Computed values

r2SCAN+rVV10 with HSE06 band edges predicts that the tetragonal Ba3SiO5 (110)/monoclinic Y2MoO6 (100) heterointerface has a valence band step from the substrate to the film of 0.75 eV and a conduction band step from the substrate to the film of 2.36 eV.
DFT-r2SCAN predicts that EuRuRhGe2 [#119] has an optical dielectric constant (real part, 633 nm) of 3.2 and a dielectric loss factor ε″ at 633 nm wavelength of 16.
r2SCAN+rVV10 gives amorphous Ge–Te–Se (15 at.% Ge, 45 at.% Te and 40 at.% Se) (remark: a learned potential made the glass) a harmonic vibrational heat capacity per unit mass at 100 K of 0.189 J/(g K), a harmonic vibrational heat capacity per unit mass at 150 K of 0.217 J/(g K), a harmonic vibrational heat capacity per unit mass at 200 K of 0.229 J/(g K), a harmonic vibrational heat capacity per unit mass at 250 K of 0.236 J/(g K), a harmonic vibrational heat capacity per unit mass at 300 K of 0.240 J/(g K) and a harmonic vibrational heat capacity per unit mass at 400 K of 0.244 J/(g K).
PET-OMat-S (machine-learned potential) gives stannite Cu2HgSnTe4 (+2.4% uniaxial strain along [001], other dimensions held) a total energy per atom referenced to zero strain of 2.999 meV atom⁻¹ and a uniaxial stress σ (positive in tension) of 1.302 GPa.
r2SCAN+rVV10 gives C6H12N2O5S [#2] a band gap pressure coefficient of 10.0 meV/GPa, a computed bandgap volume deformation potential α_V of -0.19 eV, a computed V(∂E_g^dir/∂V) of -0.19 eV and a B of 19.1 GPa.
DFT-r2SCAN gives Ba2Au5Zn5 [Pmmm] a Ba 5p orbital occupancy per atom of 6.0, a Ba 5p-band center vs. E_F (occupied states) of -13.73 eV, an Au 5d orbital occupancy per atom of 9.8, an Au 5d-band center vs. E_F (occupied states) of -4.78 eV, a Zn 3d orbital occupancy per atom of 10 and a Zn 3d-band center vs. E_F (occupied states) of -7.59 eV.
r2SCAN with HSE06 band edges gives a substitutional S impurity at the O site (SO) in ZnSe2O5 (zinc diselenite) [#60] (site 4c at 0 0.43 0.25, in equilibrium with the phases into which the crystal would decompose) (remark: further charges may be stable) a defect formation enthalpy with the Fermi energy at midgap of 3.87 eV.
DFT-r2SCAN gives ScMg5Pd2 [#71] a magnitude of the Pd quadrupole coupling constant of 26.2 MHz and a highest NQR transition frequency for Pd of 7.48 MHz.
DFT-r2SCAN predicts that Cu15Ga4Si [#123] has a Si 3p orbital occupancy per atom of 3.4 and a Si 3p-band center vs. E_F (occupied states) of -4.47 eV.
HSE06+D3 gives Zr2S3OI4 [#1] a computed energy band gap of 2.61 eV.
DFT-r2SCAN predicts that Ti6PtC4 [#63] has an average volume per atom of 12.0 Å³/atom.
DFT-r2SCAN predicts that ScPdCuSi2 [#119] has a shear modulus G of 59.7 GPa, a Young's modulus of 157 GPa, a lateral contraction ratio ν of 0.31, a mass per unit volume of 5.90 g/cm³, a B of 139 GPa and a universal anisotropy index A^U of 0.10.
PET-MAD-S 1.6 (machine-learned potential) gives ZrNb3N4 [I4/mmm] an average volume per atom of 11.1 Å³/atom.
DFT-r2SCAN gives BaAuO2 [#12] a barium phonon band centre of 93 cm⁻¹, a gold phonon band centre of 115 cm⁻¹ and an oxygen phonon band centre of 380 cm⁻¹.
r2SCAN+rVV10 shifted to the HSE06 gap gives BaHI [P4/nmm] a n_o(589 nm) of 2.12 and a refractive index n in the crystallographic c direction at λ = 589 nm of 2.13.
r2SCAN+rVV10 predicts that NaH6TeO6F [R3] has a shear modulus G of 21.6 GPa, a Young's modulus of 55.3 GPa, a lateral contraction ratio ν of 0.28, a mass per unit volume of 3.31 g/cm³, a B of 40.6 GPa and a universal anisotropy index A^U of 0.73.
DFT-HSE06 gives AgCrCl6 [#12] a maximum magnitude of the atomic-sphere moment μ(Cr) of 2.68 μB, a maximum magnitude of the atomic-sphere moment μ(Ag) of 0.17 μB and a maximum magnitude of the atomic-sphere moment μ(Cl) of 0.13 μB.
r2SCAN+U shifted to the HSE06 gap gives Ba3UZr2O9 [#164] a long-wavelength refractive index of 2.08, a high-frequency dielectric constant ε_∞ of 4.33, a real part of the complex refractive index at 589 nm of 2.14, a long-wavelength birefringence of 0.013, a birefringence at 589 nm of 0.037 and a direct optical absorption onset E_onset at 1 μm⁻¹ of 1.83 eV.
DFT-r2SCAN predicts that Zr2Fe2Al [#71] (-1.5% uniaxial strain along [100]) has a longest Al bond length in the first coordination shell of 2.526 Å and a mean strain normal to the load axis of 0.559 %.
DFT-r2SCAN predicts that the (3 1 0) face of Sc6As2S [#12] (As termination above Sc) has a surface energy of 1.00 J/m^2.
DFT-HSE06 predicts that Bi3Cu(PO4)3Cl [P21/m] has a magnetic moment of 0.00 μ_B/atom.
r2SCAN+rVV10 gives orthorhombic Au2O3 (010) covered by monoclinic Ga2Se3 (010) a separation work of 2.18 J/m^2, a minimum atom–atom distance between film and substrate of 1.89 Å and a dipole potential step across the interface of -1.04 eV.
r2SCAN+rVV10 gives (NO2)BF4 [P21/c] a stiffness coefficient c11 of 40.5 GPa, a stiffness coefficient c12 of 9.8 GPa, a stiffness coefficient c13 of 25.4 GPa, a stiffness coefficient c22 of 37.0 GPa, a stiffness coefficient c23 of 11.3 GPa and a stiffness coefficient c33 of 33.3 GPa.
PET-OMat-S (machine-learned potential) gives BaCuAl3 [#107] a Hill-averaged shear modulus G_H of 31.26 GPa, an aggregate Young's modulus Y (VRH) of 78.19 GPa, an elastic constant C11 of 95.11 GPa, an elastic constant C12 of 19.64 GPa, an elastic constant C13 of 42.60 GPa and an elastic constant C33 of 70.74 GPa.
r2SCAN+D3(BJ) predicts that Li8SnGeO8 [Amm2] (remark: doubtful: it includes the strain energy of another functional's geometry) has a ΔE_f of -2.16 eV per atom.
r2SCAN+rVV10 gives ScCr2Te4 [#12] a stiffness coefficient c46 of 2.1 GPa.
DFT-r2SCAN gives diamond (001) covered by Ta3Sb an interfacial energy of 3.90 J/m^2.
DFT-r2SCAN predicts that MnAuSb2 [#6] has a saturation magnetization of 0.52 T and a degree of spin polarisation at the Fermi energy of 0.0 %.
Boltzmann equation in r2SCAN gives BaGa4O7 [#15] (temperature: 300) an isotropic average of the lattice thermal conductivity at 300 K at the r2SCAN level of 4.68 W m-1 K-1, a lowest directional κ_L at 300 K (r2SCAN, phonon BTE) of 3.87 W m-1 K-1, a r2SCAN Boltzmann-transport lattice thermal conductivity anisotropy (highest/lowest direction) at 300 K of 1.62, an average relative linewidth ⟨Γ/ω⟩ at 300 K from the r2SCAN phonon Boltzmann equation of 1.90 % and a ratio of coherence conductivity κ_c to total lattice thermal conductivity κ_L at 300 K (BTE with the r2SCAN functional) of 8.23 %.
DFT-r2SCAN gives Co3Rh4 [#139] a density of electronic states at ε_F of 0.96 per eV per atom.
DFT-r2SCAN predicts that Mn8Ru [#139] has a Mn 3d orbital occupancy per atom of 5.6, a Mn 3d-band center vs. E_F (occupied states) of -3.12 eV, a Ru 4d orbital occupancy per atom of 7.6 and a Ru 4d-band center vs. E_F (occupied states) of -2.59 eV.
r2SCAN+rVV10 with HSE06 band edges gives I4/mmm La2BiO2(103) on R-3m CdCN2(11-20) (remark: this method failed a lab check: a barrier's change between two metals on one substrate) a Φ_Bn of 1.58 eV and a Φ_Bp of 2.02 eV.